Crystal  Symmetry  Theory  Remark  Net moment per formula unit [μB]
Bi1 Nd1 Te1  P4/nmm  DFT (PBEsol)  other calculations of this phase find no net moment  3.08
Mn3 Pd11  Cmmm  DFT (PBE)  -  4.56